Calculated properties

[PBEsol, with HSE06's band energies] ordered CdSe₀.₅S₀.₅ [I-42d, tetragonal], carriers: both: momentum relaxation time of holes = 21 fs, size of the Seebeck coefficient with 10¹⁸ holes per cm³, by that model = 480 μV/K, acoustic phonons' share of the holes' resistance, to the nearest 5% = 5 %, holes' density-of-states mass on HSE06's bands = 0.94 mₑ, ambipolar mobility = 81 cm²/(V s)